DFT results

IrMn (No. 123)
functional: PBEsol
remark: doubtful
net moment: 0.49 μB/atom